Re1 Te4 W1 (P6̄m2) | PBEsol | M_tot 0.00 μB per formula unit
α-NaFeO2-type KBiSe₂ | r²SCAN | total magnetic moment 0.00 μB per formula unit
As1 Ba1 Cu1 (P6₃/mmc) | PBE | total magnetic moment 0.00 μB/formula unit
Ni4SiAs8 (I41/a) | PBE | magnetic moment 0.00 μB per formula unit